## MgHf2ZrN (P4/mmm)
DFT (r2SCAN) results
intensity reflection coefficient at 450 nm: 51 %
intensity reflection coefficient at 550 nm: 47 %
intensity reflection coefficient at 633 nm: 51 %
intensity reflection coefficient at 650 nm: 51 %

## Sc$_{4}$ZnS$_{2}$ (Cmcm, #63)
DFT (r2SCAN) results
intensity reflection coefficient at 450 nm: 38 %
intensity reflection coefficient at 550 nm: 45 %
intensity reflection coefficient at 633 nm: 49 %
intensity reflection coefficient at 650 nm: 49 %

## SrAu2Sn3 (C2/m)
DFT (r2SCAN) results
intensity reflection coefficient at 450 nm: 57 %
intensity reflection coefficient at 550 nm: 57 %
intensity reflection coefficient at 633 nm: 59 %
intensity reflection coefficient at 650 nm: 60 %

## ZrPd2In2 (Pmmn)
DFT (r2SCAN) results
intensity reflection coefficient at 450 nm: 46 %
intensity reflection coefficient at 550 nm: 51 %
intensity reflection coefficient at 633 nm: 56 %
intensity reflection coefficient at 650 nm: 58 %

## Mn$_{3}$Ni$_{5}$ (Cmmm, #65)
DFT (r2SCAN) results
intensity reflection coefficient at 450 nm: 63 %
intensity reflection coefficient at 550 nm: 66 %
intensity reflection coefficient at 633 nm: 65 %
intensity reflection coefficient at 650 nm: 64 %

## TiPd$_{6}$Sn (P4/mmm, #123)
DFT (r2SCAN) results
intensity reflection coefficient at 450 nm: 62 %
intensity reflection coefficient at 550 nm: 68 %
intensity reflection coefficient at 633 nm: 64 %
intensity reflection coefficient at 650 nm: 62 %

## Sc$_{3}$ZrP$_{4}$ (Cmmm, #65)
DFT (r2SCAN) results
intensity reflection coefficient at 450 nm: 42 %
intensity reflection coefficient at 550 nm: 41 %
intensity reflection coefficient at 633 nm: 37 %
intensity reflection coefficient at 650 nm: 36 %

## Y$_{2}$Ru$_{2}$Al (Cmce, #64)
DFT (r2SCAN) results
intensity reflection coefficient at 450 nm: 53 %
intensity reflection coefficient at 550 nm: 50 %
intensity reflection coefficient at 633 nm: 54 %
intensity reflection coefficient at 650 nm: 55 %

## La3RhPt2In3 (P-62m)
DFT (r2SCAN) results
intensity reflection coefficient at 450 nm: 45 %
intensity reflection coefficient at 550 nm: 44 %
intensity reflection coefficient at 633 nm: 54 %
intensity reflection coefficient at 650 nm: 54 %

## Sc4Ir3Pt (P4/mmm)
DFT (r2SCAN) results
intensity reflection coefficient at 450 nm: 30 %
intensity reflection coefficient at 550 nm: 51 %
intensity reflection coefficient at 633 nm: 65 %
intensity reflection coefficient at 650 nm: 67 %

## CaIrZn (Imma, #74)
DFT (r2SCAN) results
intensity reflection coefficient at 450 nm: 47 %
intensity reflection coefficient at 550 nm: 56 %
intensity reflection coefficient at 633 nm: 57 %
intensity reflection coefficient at 650 nm: 56 %

## PdSi$_{2}$P$_{3}$ (Imm2, #44)
DFT (r2SCAN) results
intensity reflection coefficient at 450 nm: 46 %
intensity reflection coefficient at 550 nm: 42 %
intensity reflection coefficient at 633 nm: 36 %
intensity reflection coefficient at 650 nm: 36 %

## CaPd$_{6}$In (P-6m2, #187)
DFT (r2SCAN) results
intensity reflection coefficient at 450 nm: 53 %
intensity reflection coefficient at 550 nm: 57 %
intensity reflection coefficient at 633 nm: 62 %
intensity reflection coefficient at 650 nm: 62 %